Simulation summary

hexagonal Hf₄AuC₂As (No. 187); DFT (PBEsol); V/N 15.8 Å^3/atom
β-RbCrCl₃(100) slab, 6.0 Å slab; r2SCAN meta-GGA (remark: not the ground state); CBM depth below vacuum 2.81 eV